monoclinic K3NpV2Se6 (C2/m) was studied in r²SCAN+rVV10, where its formation energy equals -1.39 eV/atom.
Within r²SCAN, GdBO3 (C2/c) (at 300 K) is found to have a frequency below which heat is carried (50%) of 59 cm-1 and a frequency below which heat is carried (90%) of 128 cm-1.
Within r²SCAN, L12 LaTl3 is found to have a phonon-limited resistivity at 300 K of 22.0 μΩ cm.
LiPd2Pb (Fm-3m) was studied in r²SCAN, where its computed band gap equals 0.00 eV.
Within HSE06 + spin-orbit coupling, valence-band holes in tetragonal La2Zr2O5S2 (I4/mmm) is found to have a Seebeck coefficient at 900 K (doping 1e+18 per cm³) of 677 μV/K, a Seebeck coefficient at 900 K (doping 1e+19 per cm³) of 480 μV/K, a Seebeck coefficient at 900 K (doping 1e+20 per cm³) of 288 μV/K and a Seebeck coefficient at 900 K (doping 1e+21 per cm³) of 141 μV/K.
Within r²SCAN, triclinic Ba3Pb2TeO9 (P-1) is found to have a formation energy of -2.04 eV/atom.
rhombohedral La6UO12 (R-3) (at 300 K) was studied in r²SCAN, where its lattice thermal conductivity (a) equals 4.2 W/(m K), its lattice thermal conductivity (b) equals 4.2 W/(m K) and its lattice thermal conductivity (c) equals 5.0 W/(m K).
trigonal CoPd3In2Se6 (P-3m1) was studied in r²SCAN, where its mean interband ε2 from 800 to 2500 nm equals 25.
tetragonal ScZrBi (I4/mmm) was studied in r²SCAN, where its states at Fermi level with spin-orbit coupling equals 1.07 per eV per atom.
Within r²SCAN+rVV10, a neutral Ge vacancy in Sr2GeSe4 (Ama2) (Ge-rich) (remark: ends as Se on Ge's site beside a vacancy of Se) is found to have a change of net moment of 0.0 μB.
Within r²SCAN+rVV10, orthorhombic BiSeBr (bismuth selenobromide) (Pnma) is found to have a mean Bader basin volume (Bi) of 24.3 Å³, a mean Bader basin volume (Se) of 29.9 Å³ and a mean Bader basin volume (Br) of 35.1 Å³.
monoclinic K2EuGeSe5 (P2_1/c) was studied in r²SCAN+rVV10, where its shear modulus equals 14.3 GPa, its Young's modulus equals 36.7 GPa, its Poisson ratio equals 0.29, its density equals 4.53 g/cm³, its hydrostatic bulk modulus equals 28.4 GPa and its universal anisotropy index equals 0.42. In experiments on it, the density is 4.404 g/cm³ (monoclinic, 167 K, calculated from X-ray cell).